{"formula": "Sr2MgAs2", "sg": "Cmc21", "xc": "r²SCAN+rVV10 and r²SCAN", "dimensionless Fröhlich coupling strength for electrons": 0.953, "Eb (electron polaron) [meV]": 25, "electron polaron effective mass [m_e]": 0.44, "hole Fröhlich coupling constant": 1.26, "hole polaron binding energy [meV]": 33, "effective mass of the hole polaron [m_e]": 0.88}
{"formula": "Ba2SiSe2S2", "sg": "P21/m, no. 11", "xc": "r²SCAN+rVV10", "E_form [eV per atom]": -1.83}
{"formula": "Ba3YB9O18", "sg": "P63/m, no. 176", "case": "electrons in the conduction band", "xc": "HSE06 + spin-orbit coupling", "thermopower at 900 K for a doping level of 1e+18 cm⁻³ [μV/K]": -544, "thermopower at 900 K for a doping level of 1e+19 cm⁻³ [μV/K]": -347, "thermopower at 900 K for a doping level of 1e+20 cm⁻³ [μV/K]": -159, "thermopower at 900 K for a doping level of 1e+21 cm⁻³ [μV/K]": -29}
{"formula": "ThTi2O6", "sg": "C2/m, no. 12", "xc": "DSH", "theoretical VBM–CBM gap [eV]": 5.93}
{"formula": "NaCaCeF6", "sg": "P3", "xc": "r²SCAN+U", "theoretical VBM–CBM gap [eV]": 2.05}
{"formula": "MnGa4", "sg": "Im-3m, no. 229", "case": "double counting: fixed, bands: r2scan, kelvin: 600", "xc": "r²SCAN+DMFT at 600 K with a fixed double counting", "proportion of states on the magnetic ions at the poorer edge of the DMFT band gap, defined as 0 if the gap is absent or set by a broad band [%]": 0.00}
{"formula": "SrRu2O6", "sg": "P-31m, no. 162", "xc": "HSE06, on the structure from r²SCAN", "optical permittivity ε_opt": 6.36}
{"formula": "PaHCl2", "sg": "R3m, no. 160", "xc": "r²SCAN+rVV10", "out-of-plane distance between a layer's outermost nuclei [Å]": 3.77, "layer strain upon isolation from the bulk [%]": 0.0, "repeat distance per layer in the bulk [Å]": 6.66, "minimum interlayer atom–atom distance [Å]": 3.64}